Calculated properties

When 6H-perovskite Ba$_{3}$FeIr$_{2}$O$_{9}$ is calculated with PBE+U, the magnetic moment per formula unit is 0.00 μB. When WCr$_{3}$O$_{8}$ (space group #6) is calculated with DFT (PBEsol) (remark: another spin order may be lower), the net moment per formula unit is 7.45 μB. When Ta$_{2}$NbCo$_{3}$Ge$_{2}$Si (space group #38) is calculated with DFT (PBE) (remark: another spin order may be lower), the total magnetic moment is 1.36 μB per formula unit. When LaV$_{2}$O$_{6}$ (space group #12) is calculated with vdW-DF2 (remark: another spin order may be lower), the magnetic moment is 1.00 μB/formula unit. When Na2MnSnCl6 (space group R3) is calculated with DFT (LDA) (remark: other calculations of this phase find no net moment), the net moment per formula unit is 5.0 μB. We ran DFT (LDA) on HfVS$_{4}$ (space group #164) (remark: another spin order may be lower) and found that its total magnetic moment is 0.89 μB per formula unit. We ran hybrid DFT (HSE06) on MgNiTi$_{3}$SnO$_{10}$ (space group #2) (remark: the magnetic order is undecided) and found that its net moment is 0.00 μB/formula unit. When SrCoTeO$_{5}$ (space group #15) is calculated with DFT (r2SCAN) (remark: other calculations of this phase find no net moment), the magnetic moment is 3.00 μB/formula unit. We ran r2SCAN+rVV10 on Ti$_{3}$RhIr$_{2}$Bi$_{3}$ (space group #44) and found that its total magnetic moment is 0.00 μB/formula unit. When rutile VO$_{2}$ is calculated with PBE+D2, the net magnetic moment is 1.00 μB/formula unit. When CaCu$_{3}$Rh$_{4}$O$_{12}$ (space group #204) is calculated with DFT (r2SCAN), the total spin moment per formula unit is 1.0 μB. When VPSe (space group #71) is calculated with DFT (r2SCAN) (remark: another spin order may be lower), the total magnetic moment is 0.78 μB per formula unit. We ran rev-vdW-DF2 on NbReS$_{2}$Se$_{2}$ (space group #187) and found that its magnetic moment is 0.31 μB per formula unit. We ran DFT (r2SCAN) on PtZn2Ga (space group F-43m) and found that its total magnetic moment per formula unit is 0.00 μB. When LaCuTe$_{2}$ (space group #156) is calculated with r2SCAN+rVV10, the magnetic moment is 0.00 μB/formula unit. We ran r2SCAN0 on AcP$_{3}$O$_{9}$ (space group #20) and found that its net magnetisation per formula unit is 0.00 Bohr magnetons. We ran DFT (r2SCAN) on RbCaFe$_{4}$As$_{4}$ (space group #123) and found that its net magnetic moment is 0.00 μB per formula unit. When Cu$_{2}$ZnGeTe$_{3}$S (space group #8) is calculated with DFT (r2SCAN), the net moment per formula unit is 0.00 μB. We ran DFT (r2SCAN) on Ag$_{2}$CuAsS$_{4}$ (space group #121) and found that its total spin moment is 0.00 μB per formula unit. We ran r2SCAN+SOC on Pd5Ni (space group P4/mmm) and found that its total spin moment is 2.73 μB/formula unit. We ran rev-vdW-DF2 on GeReS2Se2 (space group P3m1) (remark: another spin order may be lower) and found that its magnetic moment is 0.75 μB/formula unit. We ran DFT (r2SCAN) on Fe$_{2}$Ni (space group #225) (remark: another spin order may be lower) and found that its magnetic moment is 6.84 μB per formula unit. We ran r2SCAN+rVV10 on Ca$_{4}$CoHf$_{5}$Ti$_{5}$TaO$_{28}$ (space group #1) and found that its total magnetic moment is 0.00 μB per formula unit. We ran PBE+U on SrLuMn$_{4}$O$_{7}$ (space group #9) (remark: another spin order may be lower) and found that its total magnetic moment per formula unit is 1.00 μB. We ran DFT (r2SCAN) on Th$_{2}$Cu$_{3}$ (space group #63) and found that its total magnetic moment per formula unit is 0.00 μB. We ran r2SCAN+rVV10 on VMoS$_{4}$F (space group #2) (remark: the magnetic order is undecided) and found that its magnetic moment per formula unit is 1.50 μB. When ScAl$_{3}$O$_{6}$ (space group #2) is calculated with DFT (r2SCAN), the magnetic moment is 0.00 μB/formula unit. When MgZr$_{2}$Au$_{3}$ (space group #123) is calculated with DFT (r2SCAN), the magnetic moment per formula unit is 0.00 μB. We ran rev-vdW-DF2 on TeBr (space group #12) and found that its magnetic moment per formula unit is 0.00 μB. We ran DFT (r2SCAN) on tetragonal LaVO$_{4}$ and found that its net magnetic moment is 0.00 μB per formula unit. When MnPtAgGe (space group #216) is calculated with AM05 (remark: another spin order may be lower), the net magnetic moment is 4.10 μB/formula unit. When Mn$_{2}$O$_{3}$F (space group #5) is calculated with r2SCAN+U, the magnetic moment is 7.00 μB/formula unit.